DFT results

We ran r²SCAN on Ni₅Rh₂Cu (I4/mmm, #139) and found that its electric field gradient Vzz at Rh is -0.67 ×10²¹ V/m², its asymmetry parameter of the electric field gradient at Rh is 0.00, its electric field gradient Vzz at Cu is 1.39 ×10²¹ V/m², its asymmetry parameter of the electric field gradient at Cu is 0.00, its magnitude of CQ(Cu) is 7.38 MHz and its highest nuclear quadrupole resonance frequency of copper is 3.69 MHz. When Ti2CP (P63/mmc) is calculated with r²SCAN, the electric field gradient Vzz at Ti is -0.85 ×10²¹ V/m², the asymmetry parameter of the electric field gradient at Ti is 0.00, the magnitude of CQ(Ti) is 5.05 MHz, the highest nuclear quadrupole resonance frequency of titanium is 1.08 MHz, the electric field gradient Vzz at C is 0.26 ×10²¹ V/m² and the asymmetry parameter of the electric field gradient at C is 0.00. When MgRh2Al (P4/mmm) is calculated with r²SCAN, the electric field gradient Vzz at Al is -0.44 ×10²¹ V/m², the asymmetry parameter of the electric field gradient at Al is 0.00, the magnitude of CQ(Al) is 1.57 MHz and the highest nuclear quadrupole resonance frequency of aluminum is 0.472 MHz. When ZrNiGa (P6̄2m, #189) is calculated with r²SCAN, the electric field gradient Vzz at Zr is 3.22 ×10²¹ V/m², the asymmetry parameter of the electric field gradient at Zr is 0.89, the magnitude of CQ(Zr) is 13.7 MHz, the highest nuclear quadrupole resonance frequency of zirconium is 3.69 MHz, the electric field gradient Vzz at Ga is -2.76 ×10²¹ V/m² and the asymmetry parameter of the electric field gradient at Ga is 0.74.